Calculations on RbMgAlF₆ [Imma] with r2SCAN meta-GGA yield an average volume of rubidium atoms by Bader partitioning of 28.7 Å³, an average volume of magnesium atoms by Bader partitioning of 4.4 Å³, an average volume of aluminum atoms by Bader partitioning of 3.0 Å³ and an average volume of fluorine atoms by Bader partitioning of 14.6 Å³.
With r2SCAN with HSE06 band edges, we obtain for Nb vacancy in NbFeSb [F-43m] (in the growth that favours it most) a formation energy in the -1 charge state with the Fermi level at the valence band maximum of 2.63 eV, a formation energy in the -2 charge state with the Fermi level at the valence band maximum of 3.32 eV and a formation energy in the -3 charge state with the Fermi level at the valence band maximum of 4.51 eV.
With r2SCAN meta-GGA, we obtain for FrClF₃ [I4/mmm] an energy separation between the two highest valence bands of 0.05 eV.
Calculations on ordered Mg₀.₅Zn₀.₅Te [I4̄2d] with r2SCAN meta-GGA yield a conduction band edge slope dE_c/dT at 300 K with fixed lattice parameters of -0.28 meV/K, a zero-point renormalization of the conduction band minimum at fixed lattice parameters of -29 meV and a CBM renormalization at 300 K without thermal expansion of -98 meV.
With SevenNet-0 (machine-learned potential), we obtain for CoNi₂Ga₃ [P4/mmm] (at 4 GPa) a lowest optical phonon frequency at Γ (imaginary shown as negative) of 102.8 cm^-1.
Calculations on Bi₂AuPuO₈ [P1̄] with r2SCAN meta-GGA yield a net spin moment of 0.1 μB per atom.
Calculations on PmSmO₂Cl₂ [P4mm] with r2SCAN meta-GGA yield a hole effective mass m_h* in the (001) plane of 1.6 m_0 and a hole effective mass along c of 6.0 m_0.
With HSE06 hybrid DFT, we obtain for TlZnCrF6 [P312] a calculated E_g of 5.1 eV.
With HSE06 hybrid DFT, we obtain for K2ZnPt2O6 [C2/m] a calculated lowest direct bandgap of 3.79 eV, a calculated band gap including spin-orbit coupling of 3.62 eV and a calculated SOC-corrected minimum direct gap of 3.78 eV.
With r2SCAN+rVV10, we obtain for a-Te₅₁Ge₂₅As₂₄ (remark: a learned potential made the glass; its conductivities tend to be high) a Cahill-Watson-Pohl minimum thermal conductivity at T = 300 K of 0.27 W/(m·K), a high-temperature amorphous limit of thermal conductivity (Cahill–Pohl) of 0.28 W/(m·K), a longitudinal speed of sound of 2.40 km/s and a shear wave velocity of 1.30 km/s.
With r2SCAN+rVV10, we obtain for a-Al₂O₃-SiO₂-CaO (molar ratio 52.7:35.1:12.2) (remark: a learned potential made the glass) a high-frequency dielectric constant ε_∞ of 2.67 and a static dielectric constant of 7.65.
Calculations on Co₂Pt₃Ni₂ [R3m] with DFT (PBEsol) yield a ΔE_f of 0.0 eV/atom.
With HSE06 hybrid DFT, we obtain for a (110)-oriented Hf₂TaNi surface [P4/mmm] (11.0 Å film) a calculated E_g of 0.0 eV.
With r2SCAN with HSE06 band edges, we obtain for a B substitutional on Si (B_Si) in ordered CaMgGe₀.₅Si₀.₅ [P4mm] (in the growth that favours it most) a formation energy in the 0 charge state with the Fermi level at the valence band maximum of 1.91 eV and a formation energy in the -1 charge state with the Fermi level at the valence band maximum of 1.92 eV.
With HSE06 hybrid DFT, we obtain for Cs2Cd4ZnSnSe8 [C2/c] a calculated E_g of 1.9 eV.
Calculations on Cu₁₆Ga₁₅MoSe₂₄S₈ [P1] with HSE06 hybrid DFT yield a calculated E_g of 1.1 eV.
With MACE-MPA-0 (machine-learned potential), we obtain for Rh₃IrAl₄ [P4/mmm] a lowest optical phonon frequency at Γ (imaginary shown as negative) of 79.67 cm^-1.
Calculations on Li₃Pt₂Si [I4₁/amd] with r2SCAN meta-GGA yield a (ρλ)_max (worst transport axis) of 24.0 ×10⁻¹⁶ Ω m².
Calculations on KCu₂Mg₂V₃O₁₂ [C2/c] with r2SCAN+U yield a critical temperature for antiferromagnetic order of 2.7 K, a mean-field ordering temperature of 27 K, a paramagnetic Curie temperature θ_p of -27 K, a bandwidth of spin-wave excitations of 9.1 meV, a max. magnon speed of 4.0 km/s and a min. magnon speed of 0.82 km/s.
Calculations on a (010) film of In5P4Sb (about 11 Å thick ({110} on the underlying cubic axes), with As for the outermost P) with r2SCAN meta-GGA yield an E_vac − E_CBM of 4.0 eV.
With AM05, we obtain for FeCo4Ni3 [Pmm2] a net spin moment of 1.3 μB per atom.
Calculations on SrP₈N₁₄ [Cmcm] (at 600 K) with r2SCAN meta-GGA yield a median mean free path (MFP) of heat-conducting phonons of 13 nm, a median phonon group velocity (heat-carrying modes) of 3.8 km/s and a median relaxation time τ of the heat carriers of 2.9 ps.
With r2SCAN+rVV10, we obtain for F-43m CuI(110) on F-43m InAs(110), fit 2 an interface separation work (W_sep) of 0.29 J/m2, a minimum atom–atom separation across the interface of 2.34 Å and an interfacial dipole of 0.23 eV.
With r2SCAN+rVV10, we obtain for Ta(110) on N-ended Ta2N(0001) (ε-Fe2N structure) a work of interfacial separation per unit area of 5.19 J/m2, an adhesion energy W_ad (capped at twice the metal's surface energy) of 5.19 J/m2, a contact angle of 35 degrees and an equilibrium interface separation d_eq of 1.32 Å.
Calculations on Fe₅Co₆Al [Immm] with r2SCAN meta-GGA yield a crystallographic density D_x of 7.99 g/cm3, a signed distance to the hull of all other phases (positive above) of 1 meV/atom, an atomization energy per atom of 4.88 eV/atom and a N(E_F) of 0.19 per eV per atom.
Calculations on BaYAuSe₃ [Cmcm] with HSE06+SOC yield an undoped conductivity σ divided by scattering time τ at 900 K of 4e-05 ×10¹⁸ per Ω m s.
With DFT (PBEsol), we obtain for NbTiZnIn [P4mm] (remark: without LO-TO splitting) a highest-frequency Γ mode without LO–TO splitting of 249 cm^-1.
Calculations on Zr₇WMo₈O₃₂ [I4̄2m] with r2SCAN+U yield a shear modulus G of 145 GPa and a Young's modulus of elasticity of 370 GPa.
Calculations on Cu2Mn3O8 [C2/m] (at 600 K) with r2SCAN+U yield a cubic-to-harmonic force ratio in percent at classical thermal displacements of 20, a 4ph percentage of the scattering rate of heat-carrying modes of 9 and a percentage contribution of tunneling to thermal conductivity of 9.
With r2SCAN+rVV10, we obtain for defect chalcopyrite CdIn2Se4 [I-4] a m*_DOS (electrons) of 0.15 m_0, a N_c at 300 K of 1.4e+18 cm⁻³, a splitting between the lowest and second-lowest conduction bands of 1.70 eV, a hole mass of 0.78 m_0, a DOS effective mass m*_DOS (holes) of 1.7 m_0 and a hole effective density of states (Nv) at 300 K of 5.5e+19 cm⁻³.
Calculations on electrons in rhombohedral Bi2Te3 [R-3m] with r2SCAN+SOC (remark: The undoped crystal's own electrons and holes change the coefficient by 10 μV/K or more up to 10¹⁹ per cm³ at 300 K, up to 10¹⁹ at 600 K and up to 10²⁰ at 900 K, and the second set's often at heavier doping and lower temperature too. Those values, of which some even have their sign reversed, hang on the gap, and on giving electrons and holes the same relaxation time. r2SCAN usually makes a gap too narrow. HSE06 gives these bands a gap of 0.09 eV) yield a maximum power factor per unit relaxation time (PF/τ) for Seebeck magnitudes ≥ 100 μV/K at 600 K of 10 ×10¹⁰ W/(m K² s) and a maximum power factor per unit relaxation time (PF/τ) for Seebeck magnitudes ≥ 100 μV/K at 900 K of 15 ×10¹⁰ W/(m K² s).
Calculations on MnPd₄Cu₂Te [R3̄m] with r2SCAN meta-GGA yield a Pd–Cu nearest-neighbor distance of 2.57 Å, a Mn–Pd nearest-neighbor distance of 2.65 Å and a Pd–Te nearest-neighbor distance of 2.73 Å.